1. In$_{2}$Cd$_{2}$Pd$_{3}$ [R$\bar{3}$m]: r2SCAN meta-GGA width of the hyperbolic frequency range 0.00 eV, average imaginary part of the interband relative permittivity (800–2500 nm) 41
2. SrCaLa2In4 [R-3m]: r2SCAN meta-GGA reflectance at a wavelength of 450 nm 66 %, reflectance at a wavelength of 550 nm 69 %, reflectance at a wavelength of 633 nm 65 %, reflectance at a wavelength of 650 nm 63 %
3. C$_{16}$H$_{38}$Br$_{2}$N$_{2}$O$_{2}$ [P$\bar{1}$]: r2SCAN+rVV10 bulk modulus B$_{0}$ 14 GPa
4. AuRbTe [P6$_{3}$/mmc]: mBEEF E$_{f}$ -0.86 eV per atom
5. PtRh$_{6}$ [C2/m]: r2SCAN+rVV10 E$_{f}$ -0.01 eV per atom
6. TaPtZnO$_{6}$ [P4$_{2}$nm]: HSE06 hybrid DFT calculated energy band gap 0.07 eV
7. AcAs [Fm-3m]: r2SCAN+rVV10 decomposition energy (negative if stable) -429 meV per atom
8. Ti$_{4}$CO [P2/m]: GGA-PBEsol (remark: without LO-TO splitting) highest optical phonon frequency at Γ 653 cm^-1
9. Pu$_{2}$RbF$_{7}$ [Cmmm]: r2SCAN meta-GGA (remark: has imaginary modes) most negative phonon frequency -72 cm^-1, phonon cut-off frequency ν$_{max}$ 529 cm^-1, highest LO phonon frequency at Γ 505 cm^-1
10. Zr$_{3}$ON [R$\bar{3}$]: r2SCAN with the coupling to phonons r2SCAN electronic specific heat coefficient γ, including any spin-orbit correction 9.98 mJ/(mol K²)
11. P63/mmc Co(0001) on P63/mmc InGaO3(0001): r2SCAN+rVV10 with HSE06 band edges (remark: this method failed a lab check: a barrier's change between two metals on one substrate) n-type Schottky barrier height 1.08 eV, p-type Schottky barrier height 2.22 eV
12. MnYBaSe$_{4}$ [P$\bar{1}$]: r2SCAN+rVV10 EFG tensor eigenvalue V$_{zz}$ for Mn 5.88 ×10²¹ V/m², EFG asymmetry parameter η at the Mn site 0.19, abs(C$_{Q}$) for Mn 47.0 MHz, highest pure quadrupole resonance frequency of manganese 14.0 MHz
13. CoFeTi$_{2}$ [P4/mmm]: r2SCAN meta-GGA magnetic moment 0.24 μB/atom
14. LaMg2AuGa [I4mm]: r2SCAN meta-GGA (remark: metallic, and in good metals electrons carry most of the heat) B/G ratio 2.75, longitudinal speed of sound 3.84 km s⁻¹, transverse wave speed c$_{T}$ 1.90 km s⁻¹, mean sound speed 2.13 km s⁻¹, θ$_{Debye}$ 223 K, minimum lattice contribution to the thermal conductivity 0.52 W/(m K)
15. Sc4GeC2Bi [P-6m2], P substituting for C, 1 in 8: GGA-PBEsol (remark: doubtful: the cells may differ in a second way, such as a distortion that only some of them made, so their differences needn't come from the stated change) substitutional energy -1.00 eV
16. Ni3Bi2 [Ibam]: r2SCAN meta-GGA ρλ along the worst axis 37.0 ×10⁻¹⁶ Ω m²
17. AlPbCa$_{2}$F$_{9}$ [P$\bar{1}$]: r2SCAN+rVV10 specific heat capacity at constant volume c$_{V}$ (T = 298 K) 0.559 J/(g K)
18. Fe2O(CO3)2 [P21/c]: r2SCAN+U mean Fe Bader volume 9.9 Å3, mean C Bader volume 3.3 Å3, mean O Bader volume 17.4 Å3
19. cubic NbN(100) on top of orthorhombic BaZnOS(010): r2SCAN+rVV10 minimum interfacial distance 2.69 Å, interface dipole potential -0.111 eV
20. SnBeAsP [Cc]: HSE06 hybrid DFT E$_{f}$ -0.27 eV per atom
21. monoclinic TaBiBa$_{2}$O$_{6}$: r2SCAN meta-GGA elastic tensor component C$_{46}$ -2.7 GPa
22. bixbyite indium(III) oxide [Ia$\bar{3}$], substitutional nitrogen impurity at the oxygen site complexed with a missing indium atom: PBE0 (2+/4+) transition level above the valence band 1.39 eV, (0/2+) transition level above the valence band 2.76 eV
23. Ir$_{3}$Ru$_{2}$Ni [P2$_{1}$/m], Mössbauer hyperfine parameters of 99Ru: r2SCAN meta-GGA ⟨δ⟩ relative to Ru metal -0.09 mm/s
24. CuPS [Pnma]: GGA-PBEsol lowest optical phonon frequency at Γ (imaginary shown as negative) 58.33 cm^-1